[DFT-HSE06] rhombohedral S8TeTi3 [#166]: calculated smallest valence-to-conduction band separation at the same k-point = 1.26 eV, calculated band gap with SOC = 0.97 eV, calculated E_g^dir (with SOC) = 1.26 eV
[DFT-r2SCAN] orthorhombic GeSe8V4 [#44]: barycentre of the filled part of the Se 4p band referenced to the Fermi energy = -3.29 eV
[DFT-r2SCAN] monoclinic B2F10HPr [#11]: B_0 = 42 GPa
[DFT-r2SCAN] orthorhombic AsRu6Ti5 [#71]: mean Ti Bader volume = 9.0 Å³, mean Ru Bader volume = 18.4 Å³, mean As Bader volume = 15.1 Å³
[r²SCAN+rVV10] orthorhombic AgRbSe4Y2 [#63]: a-axis hole mass m_h,a = 0.31 m_e, hole mass parallel to the c-axis = 1.1 m_e, b-axis hole mass m_h,b = 2.1 m_e
[DFT-r2SCAN] BaPdAu2 [R-3m]: Fermi-level density of states g(E_F) in the presence of SOC = 0.53 per eV per atom
[r²SCAN+U+rVV10 shifted to the HSE06 gap] monoclinic Br2HgV [#13]: refractive index n_a at 589 nm = 2.22, real part of the refractive index for E ∥ c at 589 nm = 2.50, refractive index n_b at 589 nm = 2.52
[r²SCAN+rVV10] TiSi(210)/Ca2Sn(100): shortest film–substrate distance = 2.76 Å, interfacial dipole = 2.01 eV